First-principles data

r2SCAN+D3(BJ) run on Sb2InSn (P4/mmm, no. 123) finished: calculated electronic band gap = 0.00 eV
r2SCAN run on La5RhZn2 (Pbam) finished: CIELAB lightness L* = 82, colour parameter a* = -3, color parameter b* = 5, chroma (C*ab) = 5
PBEsol+D3(BJ) run on GeAlSbSe (P3m1, no. 156) (remark: doubtful: the gap is so narrow that the bands may be crossed or inverted) finished: calculated minimum vertical band gap = 0.167 eV
PBEsol run on Re2GaC (R3m) finished: density of states within about 0.2 eV of the Fermi energy = 0.788 states/eV per atom, mean Fermi velocity ⟨vF⟩ = 3.605 10⁵ m/s
r2SCAN run on CaAgP3O9 (P-1, no. 2) finished: ΔEf = -2.37 eV/atom
r2SCAN run on Co2RhSi2 (P4/mbm) finished: Curie–Weiss θ = 73 K
r2SCAN run on YHf3F15 (P-1, no. 2) finished: volume per atom = 13.0 Å^3/atom
r2SCAN run on Ag5IF4 (C2/m, no. 12) finished: volume per atom = 16.6 Å^3/atom
r2SCAN+rVV10 run on ReBr3 (trirhenium nonabromide) (R-3m, no. 166), evaluated at temperature T = 300 K finished: a-axis lattice thermal conductivity = 0.69 W m-1 K-1, b-direction phonon thermal conductivity kph = 0.69 W m-1 K-1, lattice thermal conductivity along the c axis = 0.44 W m-1 K-1
r2SCAN run on Pd5Te (Cmmm) finished: 450 nm reflectance = 58 %, 550 nm reflectance = 64 %, 633 nm reflectance = 64 %, 650 nm reflectance = 64 %
r2SCAN run on Zr8C3N2 (C2/m, no. 12) finished: Zr-4d N(EF) per eV per Zr atom = 0.51, C-2p N(EF) per eV per C atom = 0.052, N-2p N(EF) per eV per N atom = 0.046
r2SCAN+U run on Zn2CoO4 (P4122, no. 91) finished: F_vib(50 K) = 68 meV/atom, F_vib(100 K) = 67 meV/atom, F_vib(200 K) = 59 meV/atom, F_vib(298 K) = 45 meV/atom, F_vib(600 K) = -37 meV/atom, F_vib(1000 K) = -200 meV/atom
r2SCAN+D4 run on Ba3Cr2O8 (barium chromate(V)) (R-3m, no. 166) finished: ΔEf = -2.77 eV/atom
r2SCAN+rVV10 run on amorphous As23Si15Te62 (remark: a learned potential made the glass) finished: mass density = 4.971 g/cm3, Young's modulus of elasticity = 18.891 GPa, mean coordination = 2.567, mean bond length = 2.602 angstrom, formation energy per atom = 0.067 eV/atom
r2SCAN+rVV10 run on Ba2In2Bi5 (P4/mmm, no. 123) finished: Ba-5d N(EF) per eV per Ba atom = 0.35, In-5s N(EF) per eV per In atom = 0.036, In-5p N(EF) per eV per In atom = 0.40, Bi-6s N(EF) per eV per Bi atom = 0.055, Bi-6p N(EF) per eV per Bi atom = 0.63
B3LYP run on cadmium selenochromite spinel finished: C33 = 92.4 GPa, C44 = 38.2 GPa, C66 = 38.2 GPa